DFT results

r²SCAN predicts that BaCuIn6 [P4/mmm] has a solar-weighted absorptance of a planar surface of 33 %, a quasi-static Q$_{LSPR}$ (−ε$_{1}$/ε$_{2}$) at 633 nm of 0.21, a reflectivity at 633 nm of 63 % and a luminous transmittance in daylight (10 nm film) of 18 %.
r²SCAN predicts that ZrHg$_{3}$SiTe [P4/nmm] has a solar-weighted absorptance of a planar surface of 51 %, a quasi-static Q$_{LSPR}$ (−ε$_{1}$/ε$_{2}$) at 633 nm of 0.00, a reflectivity at 633 nm of 46 %, a luminous transmittance in daylight (10 nm film) of 20 % and a difference in %R between polarizations (λ = 633 nm) of 1 points.
r²SCAN predicts that Ba$_{5}$Ga$_{5}$Sn [P$\bar{6}$m2] has a solar-weighted absorptance of a planar surface of 50 %, a quasi-static Q$_{LSPR}$ (−ε$_{1}$/ε$_{2}$) at 633 nm of 0.00, a reflectivity at 633 nm of 51 %, a luminous transmittance in daylight (10 nm film) of 26 %, a difference in %R between polarizations (λ = 633 nm) of 9 points and an average interband ε$_{2}$ from 800 to 2500 nm of 19.5.
r²SCAN predicts that trigonal barium disilicide [P$\bar{3}$m1] has a solar-weighted absorptance of a planar surface of 58 %, a quasi-static Q$_{LSPR}$ (−ε$_{1}$/ε$_{2}$) at 555 nm of 0.00, a reflectivity at 555 nm of 40 %, a luminous transmittance in daylight (10 nm film) of 34 %, a difference in %R between polarizations (λ = 555 nm) of 3 points and a ratio of the two largest principal plasma energies (smaller/larger) of 1.
r²SCAN predicts that ZrNiP [P6$_{3}$/mmc] has a solar-weighted absorptance of a planar surface of 52 %, a quasi-static Q$_{LSPR}$ (−ε$_{1}$/ε$_{2}$) at 633 nm of 0.00 and a reflectivity at 633 nm of 44 %.
r²SCAN gives CaLu3Pd4 [Im-3m] a solar-weighted absorptance of a planar surface of 32 %, a quasi-static Q$_{LSPR}$ (−ε$_{1}$/ε$_{2}$) at 633 nm of 1.55, a reflectivity at 633 nm of 73 %, a luminous transmittance in daylight (10 nm film) of 56 %, a difference in %R between polarizations (λ = 633 nm) of 0 points and an average interband ε$_{2}$ from 800 to 2500 nm of 14.4.
r²SCAN predicts that Ca$_{4}$Ga$_{3}$Si$_{5}$ [P$\bar{6}$m2] has a solar-weighted absorptance of a planar surface of 50 %, a quasi-static Q$_{LSPR}$ (−ε$_{1}$/ε$_{2}$) at 555 nm of 0.00, a reflectivity at 555 nm of 30 %, a luminous transmittance in daylight (10 nm film) of 51 %, a difference in %R between polarizations (λ = 555 nm) of 8 points and a ratio of the two largest principal plasma energies (smaller/larger) of 1.
r2SCAN+rVV10 predicts that Li$_{2}$PtGa$_{2}$ [R$\bar{3}$m] has a solar-weighted absorptance of a planar surface of 33 %.
r²SCAN predicts that Mg$_{6}$AuSb$_{2}$ [P6$_{3}$/mcm] has a solar-weighted absorptance of a planar surface of 16 %, a quasi-static Q$_{LSPR}$ (−ε$_{1}$/ε$_{2}$) at 300 nm of 1.77, a reflectivity at 300 nm of 70 %, a luminous transmittance in daylight (10 nm film) of 22 %, a difference in %R between polarizations (λ = 300 nm) of 20 points and a ratio of the two largest principal plasma energies (smaller/larger) of 0.67.
r²SCAN predicts that Li$_{15}$Cu$_{8}$Si$_{8}$ [R3m] has a solar-weighted absorptance of a planar surface of 35 %, a quasi-static Q$_{LSPR}$ (−ε$_{1}$/ε$_{2}$) at 532 nm of 0.00, a reflectivity at 532 nm of 23 %, a luminous transmittance in daylight (10 nm film) of 66 %, a difference in %R between polarizations (λ = 532 nm) of 2 points and a ratio of the two largest principal plasma energies (smaller/larger) of 1.
r²SCAN gives BaSrPt [Pnma] a solar-weighted absorptance of a planar surface of 51 %, a quasi-static Q$_{LSPR}$ (−ε$_{1}$/ε$_{2}$) at 633 nm of 0.57, a reflectivity at 633 nm of 53 % and a luminous transmittance in daylight (10 nm film) of 57 %.
r²SCAN predicts that BaPd2Si2 [I4/mmm] has a solar-weighted absorptance of a planar surface of 40 %, a quasi-static Q$_{LSPR}$ (−ε$_{1}$/ε$_{2}$) at 633 nm of 0.81, a reflectivity at 633 nm of 68 %, a luminous transmittance in daylight (10 nm film) of 43 %, a difference in %R between polarizations (λ = 633 nm) of 2 points and an average interband ε$_{2}$ from 800 to 2500 nm of 15.5.
r²SCAN gives Sc3AsS2 [Immm] a solar-weighted absorptance of a planar surface of 48 % and a luminous transmittance in daylight (200 nm film) of 2 %.
r²SCAN predicts that Nb2AlC MAX phase [P63/mmc] has a solar-weighted absorptance of a planar surface of 48 %, a quasi-static Q$_{LSPR}$ (−ε$_{1}$/ε$_{2}$) at 633 nm of 0.00, a reflectivity at 633 nm of 49 %, a luminous transmittance in daylight (10 nm film) of 31 %, a difference in %R between polarizations (λ = 633 nm) of 3 points and a ratio of the two largest principal plasma energies (smaller/larger) of 1.
r2SCAN+rVV10 gives NaAcSb$_{2}$Se [P2$_{1}$/m] a solar-weighted absorptance of a planar surface of 48 %, a quasi-static Q$_{LSPR}$ (−ε$_{1}$/ε$_{2}$) at 1064 nm of 0.00, a reflectivity at 1064 nm of 55 %, a luminous transmittance in daylight (10 nm film) of 49 % and a difference in %R between polarizations (λ = 1064 nm) of 42 points.
r²SCAN predicts that BaThTe2 [P63/mmc] has a solar-weighted absorptance of a planar surface of 58 % and a luminous transmittance in daylight (200 nm film) of 1 %.
r²SCAN gives YPd$_{7}$As$_{2}$ [I4/mmm] a solar-weighted absorptance of a planar surface of 46 %, a quasi-static Q$_{LSPR}$ (−ε$_{1}$/ε$_{2}$) at 633 nm of 0.00, a reflectivity at 633 nm of 55 %, a luminous transmittance in daylight (10 nm film) of 22 %, a difference in %R between polarizations (λ = 633 nm) of 2 points and a ratio of the two largest principal plasma energies (smaller/larger) of 1.
r²SCAN gives Mg$_{2}$Au$_{2}$Al [I4mm] a solar-weighted absorptance of a planar surface of 20 %, a quasi-static Q$_{LSPR}$ (−ε$_{1}$/ε$_{2}$) at 350 nm of 1.39, a reflectivity at 350 nm of 69 %, a luminous transmittance in daylight (10 nm film) of 21 %, a difference in %R between polarizations (λ = 350 nm) of 0 points and a ratio of the two largest principal plasma energies (smaller/larger) of 1.
r²SCAN predicts that SrTl [Pm-3m] has a solar-weighted absorptance of a planar surface of 29 %, a quasi-static Q$_{LSPR}$ (−ε$_{1}$/ε$_{2}$) at 532 nm of 0.31, a reflectivity at 532 nm of 45 %, a luminous transmittance in daylight (10 nm film) of 50 %, a difference in %R between polarizations (λ = 532 nm) of 0 points and a ratio of the two largest principal plasma energies (smaller/larger) of 1.
r²SCAN predicts that YMgIn [P$\bar{6}$2m] has a solar-weighted absorptance of a planar surface of 41 %, a quasi-static Q$_{LSPR}$ (−ε$_{1}$/ε$_{2}$) at 633 nm of 0.17, a reflectivity at 633 nm of 60 % and a luminous transmittance in daylight (10 nm film) of 19 %.
r²SCAN predicts that MgAg$_{5}$Zn$_{4}$ [C222$_{1}$] has a solar-weighted absorptance of a planar surface of 25 %, a quasi-static Q$_{LSPR}$ (−ε$_{1}$/ε$_{2}$) at 633 nm of 0.76, a reflectivity at 633 nm of 75 %, a luminous transmittance in daylight (10 nm film) of 16 %, a difference in %R between polarizations (λ = 633 nm) of 4 points and a ratio of the two largest principal plasma energies (smaller/larger) of 0.93.
r²SCAN gives magnesium plumbide [Pnma] a solar-weighted absorptance of a planar surface of 40 %, a quasi-static Q$_{LSPR}$ (−ε$_{1}$/ε$_{2}$) at 250 nm of 1.92, a reflectivity at 250 nm of 73 %, a luminous transmittance in daylight (10 nm film) of 9 % and a difference in %R between polarizations (λ = 250 nm) of 0 points.
r²SCAN predicts that ZrBe$_{13}$ [Fm$\bar{3}$c] has a solar-weighted absorptance of a planar surface of 46 %, a quasi-static Q$_{LSPR}$ (−ε$_{1}$/ε$_{2}$) at 555 nm of 0.00, a reflectivity at 555 nm of 48 %, a luminous transmittance in daylight (10 nm film) of 24 %, a difference in %R between polarizations (λ = 555 nm) of 0 points and a ratio of the two largest principal plasma energies (smaller/larger) of 1.
r²SCAN gives ullmannite-type NiSbSe a solar-weighted absorptance of a planar surface of 46 % and a luminous transmittance in daylight (200 nm film) of 0.0 %.
r²SCAN predicts that NiBeSi [F$\bar{4}$3m] has a solar-weighted absorptance of a planar surface of 20 %, a quasi-static Q$_{LSPR}$ (−ε$_{1}$/ε$_{2}$) at 633 nm of 3.11, a reflectivity at 633 nm of 85 %, a luminous transmittance in daylight (10 nm film) of 50 %, a difference in %R between polarizations (λ = 633 nm) of 0 points and a ratio of the two largest principal plasma energies (smaller/larger) of 1.
r²SCAN gives Y$_{4}$PtZn$_{3}$ [Im$\bar{3}$m] a solar-weighted absorptance of a planar surface of 45 %, a quasi-static Q$_{LSPR}$ (−ε$_{1}$/ε$_{2}$) at 633 nm of 0.09, a reflectivity at 633 nm of 50 % and a luminous transmittance in daylight (10 nm film) of 34 %.
r²SCAN predicts that HfRe$_{2}$Si [Fm$\bar{3}$m] has a solar-weighted absorptance of a planar surface of 45 %, a quasi-static Q$_{LSPR}$ (−ε$_{1}$/ε$_{2}$) at 800 nm of 0.75, a reflectivity at 800 nm of 58 % and a luminous transmittance in daylight (10 nm film) of 49 %.
r²SCAN gives ScZn2Ga3 [P-3m1] a solar-weighted absorptance of a planar surface of 25 %, a quasi-static Q$_{LSPR}$ (−ε$_{1}$/ε$_{2}$) at 633 nm of 0.61, a reflectivity at 633 nm of 74 %, a luminous transmittance in daylight (10 nm film) of 12 %, a difference in %R between polarizations (λ = 633 nm) of 1 points and a ratio of the two largest principal plasma energies (smaller/larger) of 1.
r²SCAN predicts that Li$_{2}$Pt$_{2}$Sn [P3m1] has a solar-weighted absorptance of a planar surface of 38 %, a quasi-static Q$_{LSPR}$ (−ε$_{1}$/ε$_{2}$) at 633 nm of 0.40, a reflectivity at 633 nm of 66 %, a luminous transmittance in daylight (10 nm film) of 23 %, a difference in %R between polarizations (λ = 633 nm) of 9 points and a ratio of the two largest principal plasma energies (smaller/larger) of 0.99.
r2SCAN+rVV10 gives Zr$_{2}$Rh [I4/mmm] a solar-weighted absorptance of a planar surface of 39 %, a quasi-static Q$_{LSPR}$ (−ε$_{1}$/ε$_{2}$) at 633 nm of 0.00, a reflectivity at 633 nm of 59 %, a luminous transmittance in daylight (10 nm film) of 17 %, a difference in %R between polarizations (λ = 633 nm) of 2 points and an average interband ε$_{2}$ from 800 to 2500 nm of 43.3.
r²SCAN predicts that Li$_{3}$Ge [R3m] has a solar-weighted absorptance of a planar surface of 52 %, a quasi-static Q$_{LSPR}$ (−ε$_{1}$/ε$_{2}$) at 555 nm of 0.23, a reflectivity at 555 nm of 36 %, a luminous transmittance in daylight (10 nm film) of 46 %, a difference in %R between polarizations (λ = 555 nm) of 34 points and a ratio of the two largest principal plasma energies (smaller/larger) of 1.
r²SCAN predicts that SrMg3Ga [P4/nmm] has a solar-weighted absorptance of a planar surface of 33 %, a quasi-static Q$_{LSPR}$ (−ε$_{1}$/ε$_{2}$) at 300 nm of 2.35, a reflectivity at 300 nm of 76 % and a luminous transmittance in daylight (10 nm film) of 18 %.